Simulation summary

We ran r2SCAN on GeO₂ in I4₁/amd and found that its unit cell volume is 124.6 Å³ and its number of formula units Z is 4.
We ran r2SCAN on Be₂ZnS₃ in Cmc2₁ and found that its volume of the unit cell (Z = 4) is 384.7 Å³ and its volume per atom is 16.03 Å³.